DFT results

- SnN2I2 (C2/m): r2SCAN+rVV10 shifted to the HSE06 gap static index of refraction (electronic only) 2.28, high-frequency relative permittivity 5.19, real refractive index (589 nm) 2.48, Δn(λ → ∞) 0.131, birefringence (λ = 589 nm) 0.180, Abbe number Vd 7.6